Calculated properties

## tetragonal BaCdCuAs2 (space group I-4m2)
PBEsol results
elastic modulus C33: 67.85 GPa
elastic modulus C44: 22.05 GPa
isotropically averaged Drude plasma energy: 3.770 eV
bare in-plane plasma frequency ωp,ab: 3.396 eV
Drude plasma frequency for light polarized along c: 4.424 eV
directionally averaged resistivity–mean free path product: 20.38 10⁻¹⁶ Ω m²

## wurtzite-derived Zn2PN3
HSE06 results
calculated direct gap Eg^dir: 4.97 eV

## monoclinic Ti5CuSb2 (space group C2/c), point defect Sb_{Cu}⁰, supercell of 32 atoms
PBEsol results
density of states within about 0.4 eV of the Fermi energy: 1.053 states/eV per atom

## monoclinic In2Sc3P2N3 (space group C2/m)
r2SCAN results
density of states within about 0.4 eV of the Fermi energy: 0.174 states/eV per atom

## monoclinic Ba3Sb2S7 (space group C2/c)
r2SCAN + SOC results
SOC-induced valence-band spin splitting: 0.00 meV
α (VB spin splitting): 0.00 eV Å
magnitude of the conduction-band spin splitting: 0.00 meV
conduction-band spin-splitting constant α: 0.00 eV Å

## orthorhombic HfFeCo (space group Imma)
r2SCAN results
intraband plasma frequency: 3.68 eV
RMS Fermi velocity: 3.45 ×10⁵ m/s
bulk resistivity × electron mean free path: 13.7 ×10⁻¹⁶ Ω m²
minimum plasma frequency: 3.51 eV
ωp,max: 3.79 eV
ρλ along the most favorable axis: 13.0 ×10⁻¹⁶ Ω m²

## trigonal Ba3Sc2TaO9 (space group P-3m1), point defect Sc_{Ba}⁰ (site 1 of 2), supercell of 30 atoms
r2SCAN results
average outward relaxation of the first-neighbor shell around the defect: -0.028 Å
maximum change in position of a host atom: 0.662 Å

## Rb3TlIn2O6 (space group C2/m), at 300 K
r2SCAN results
50% quantile of the κL-weighted phonon frequency distribution for a 100 nm grain size: 69 cm-1
90% quantile of the κL-weighted phonon frequency distribution for a 100 nm grain size: 151 cm-1